Calculated properties

Crystal & Space group & Theory & Conventional cell volume [Å³] & Number of atoms in the cell \\
\hline
monoclinic Co$_{2}$PtZr$_{8}$ & C2/m, monoclinic & r2SCAN & 441.3 & 22 \\